DFT results

[r2SCAN] Pt₃InO₆ (Cmmm, orthorhombic): volume = 11.9 Å³/atom
[r²SCAN+U] Cr₂VMoO₆ (R3, rhombohedral): mean on site force constant (Cr) = 317 N/m, mean on site force constant (V) = 299 N/m, mean on site force constant (Mo) = 367 N/m, mean on site force constant (O) = 223 N/m
[r2SCAN] La3Au4Sn2 (C2/m): plasma frequency = 2.76 eV, rms Fermi velocity = 5.27 ×10⁵ m/s, resistivity times mean free path = 35.5 ×10⁻¹⁶ Ω m², lowest plasma frequency = 2.19 eV, highest plasma frequency = 3.22 eV, resistivity times mean free path along best axis = 25.8 ×10⁻¹⁶ Ω m²
[r2SCAN] K₅OsO₆ (C2/m, monoclinic): energy above hull = 0.0 meV/atom, cohesive energy = 4.00 eV/atom, density = 4.04 g/cm³, formation energy with spin-orbit coupling = -1.548 eV/atom
[r2SCAN] Pd₂Cu₂AgAu₂ (C2/m, monoclinic): plasma frequency = 5.87 eV, rms Fermi velocity = 8.25 ×10⁵ m/s, resistivity times mean free path = 12.6 ×10⁻¹⁶ Ω m², lowest plasma frequency = 5.35 eV, highest plasma frequency = 6.78 eV, resistivity times mean free path along best axis = 10.1 ×10⁻¹⁶ Ω m²
[r²SCAN+rVV10] LiBiMgO4 (P4122), (001) surface: surface energy = 1.14 J/m2
[r²SCAN+rVV10] film of Ta(110) on Ti₂N(111) (anti-rutile structure): work of separation = 4.06 J/m², work of adhesion (at most twice the metal's surface energy) = 4.06 J/m², contact angle = 65.1 degrees, spacing = 1.16 Å
[r2SCAN] YAgAl (P6̄2m, hexagonal), keeping the YCuAl lattice: phonon-limited resistivity at 300 K = 24.1 μΩ cm